Within DFT-r2SCAN, Ag1 Ca1 Ga2 Pt1 [P4/nmm, #129] is found to have a V/N of 19.6 Å^3/atom.
Ba2 Bi1 Li2 Sb1 [P$\bar{6}$m2, #187] was studied in PET-MAD-S 1.6 (machine-learned potential), where its elastic stiffness coefficient c$_{44}$ equals 23.72 GPa, its Voigt-Reuss-Hill Poisson ratio ν$_{VRH}$ equals 0.184, its longitudinal sound velocity v$_{l}$ (polycrystalline) equals 3.322 km/s, its polycrystalline transverse sound velocity equals 2.067 km/s and its θ$_{D}$ from elastic constants equals 211.9 K.
Holes in the valence band of clinopyroxene CaMgGe$_{2}$O$_{6}$ was studied in r²SCAN+SOC, where its maximum power factor per unit relaxation time (PF/τ) at 300 K equals 14 ×10¹⁰ W/(m K² s), its maximum power factor per unit relaxation time (PF/τ) at 600 K equals 22 ×10¹⁰ W/(m K² s) and its maximum power factor per unit relaxation time (PF/τ) at 900 K equals 23 ×10¹⁰ W/(m K² s).
Interstitial B in TiSiO4 [F-43m] was studied in DFT-r2SCAN (remark: for that concentration alone), where its E$_{bind}$ (single B interstitial) equals -2.59 eV.
BeAl2Se4 [P-42m] was studied in DD-r²SCANH with spin-orbit coupling, where its calculated energy gap equals 3.71 eV.
Ru1 Si1 Sm1 [P4/nmm, #129] was studied in DFT-r2SCAN, where its root-mean-square displacement of samarium along the c axis at 298 K equals 0.084 angstrom, its √⟨u_⊥c²⟩ of Sm at 298 K equals 0.088 angstrom, its root-mean-square displacement of ruthenium along the c axis at 298 K equals 0.097 angstrom, its √⟨u_⊥c²⟩ of Ru at 298 K equals 0.060 angstrom, its root-mean-square displacement of silicon along the c axis at 298 K equals 0.093 angstrom and its √⟨u_⊥c²⟩ of Si at 298 K equals 0.075 angstrom.
NbVC2 [Pmmm] (3 + 3 superlattice) was studied in DFT-r2SCAN, where its calculated energy gap equals 0.00 eV.
Within DFT-r2SCAN, Ag2 Ca8 Rh1 [C2/m, #12] is found to have a ħω_p (intraband, unscreened) of 3.20 eV, a smallest principal value of unscreened ħω_p of 2.99 eV, a lowest plasmon energy ħω_pl of 4.68 eV, a transparency window width above the plasmon energy of 0.00 eV, a plasmonic FOM (−Re ε/Im ε) at 633 nm of 1.2 and a total solar absorptance of an opaque surface of 32 %.
Al11 Y3 [Immm, #71] was studied in DFT-r2SCAN, where its λ$_{dip}$ (reflectance) equals 470 nm and its reflectance R(λ$_{dip}$) equals 64 %.
Al$_\text{Li}$ in ferroelectric lithium niobate was studied in r²SCAN with HSE06 band edges (remark: further charges may be stable), where its no-phonon line energy for hole trapping by the defect in charge state +1 equals 4.41 eV, its lattice relaxation energy for hole capture by the +1 charge state equals 0.76 eV, its average phonon energy ⟨ħω⟩ for hole trapping at a defect of charge +1 equals 88 meV, its Huang–Rhys factor S (lower bound, hole capture, q = +1) equals 8.6, its classical nonradiative hole-trapping barrier (defect charge +1 before capture) equals 4.41 eV and its emission maximum assuming radiative hole capture by a center of charge +1 equals 3.65 eV.
Hf1 Pd3 Se1 Te7 [P3m1, #156] was studied in DFT-PBEsol, where its density of states N(E) averaged over approximately E$_{F}$ ± 0.4 eV equals 0.437 states/eV per atom.
Cu2 Mn1 Se3 Sn1 Te1 [Cm, #8] was studied in DFT-PBEsol, where its wavenumber of the lowest-lying optical phonon at the Brillouin zone centre (negative if imaginary) equals 50.39 1/cm.
Within r²SCAN+SOC, electrons in the conduction band of Mo2 O11 Sb2 [R$\bar{3}$m, #166] is found to have a Seebeck coefficient α for a doping density of 1e+18/cm³ at 900 K of -707 μV K⁻¹, a Seebeck coefficient α for a doping density of 1e+19/cm³ at 900 K of -509 μV K⁻¹, a Seebeck coefficient α for a doping density of 1e+20/cm³ at 900 K of -314 μV K⁻¹ and a Seebeck coefficient α for a doping density of 1e+21/cm³ at 900 K of -141 μV K⁻¹.
SbS2 [P21] was studied in r²SCAN+rVV10, where its average Bader charge of Sb equals 1.25 e and its average Bader charge of S equals -0.63 e.
Mo2 Ni1 Ti2 [I4/mmm, #139] was studied in DFT-r2SCAN, where its principal EFG component V$_{zz}$ at the Ti site equals 1.28 ×10²¹ V/m², its asymmetry parameter η of the Ti EFG tensor equals 0.00, its magnitude of C$_{Q}$(Ti) equals 7.66 MHz, its highest zero-field quadrupole resonance frequency of the Ti nuclei equals 1.64 MHz, its principal EFG component V$_{zz}$ at the Mo site equals 2.21 ×10²¹ V/m² and its asymmetry parameter η of the Mo EFG tensor equals 0.00.
Within DFT-r2SCAN, Cs2 O14 P4 Pd3 [Cmc2$_{1}$, #36] is found to have a mean Bader atomic volume of cesium of 38.4 Å3, a mean Bader atomic volume of palladium of 20.1 Å3, a mean Bader atomic volume of phosphorus of 2.9 Å3 and a mean Bader atomic volume of oxygen of 16.3 Å3.